compound, symmetry, case, theory, result
Pt2ScSrZn, I-4m2, -, HISS, volume 21.4 Å3/atom
BeCdTe2, I-42d, point defect Co_Cd, r2SCAN+rVV10 with HSE06 band edges, number of unpaired electrons in the 0 charge state 3; number of unpaired electrons in the -1 charge state 2
Ge4IrPt, I41/amd, -, DFT-r2SCAN, absorption cross section per unit volume of a small sphere in water from 400 to 700 nm 17 μm²/μm³; absorption cross section per unit volume of a small sphere in water from 700 to 1350 nm 4.5 μm²/μm³
C2CuV4Zn, P-6m2, -, DFT-PBEsol, lowest zone-center optical phonon frequency (negative if imaginary) 76.57 cm-1; ρ_ph(300 K) in the ab plane 50.73 micro-ohm cm; phonon-limited resistivity along the c axis at 300 K 49.88 micro-ohm cm; electron-phonon coupling parameter 0.494; average distance an electron travels between collisions at 300 K 3.223 nm
BeSiSr, P63/mmc, -, r2SCAN+rVV10, theoretical VBM–CBM gap 0.00 eV
AgSr5Zn4, P4/mmm, -, DFT-HSE06, electronic density of states near the Fermi level (within about 0.2 eV) 0.613 states/eV per atom
Mg2Ag6Zn3, C2/m, -, DFT-r2SCAN, electric field gradient (EFG) V_zz at magnesium nuclei -0.76 ×10²¹ V/m²; asymmetry parameter of the electric field gradient at Mg 0.61; size of the Mg NMR quadrupolar coupling C_Q 3.65 MHz; highest Mg NQR frequency 1.03 MHz
Nb3Pt2V3, Pmm2, -, DFT-r2SCAN, Nb 4d partial density of states at the Fermi level per eV per Nb atom 0.63; V 3d partial density of states at the Fermi level per eV per V atom 1.03; Pt 5d partial density of states at the Fermi level per eV per Pt atom 0.30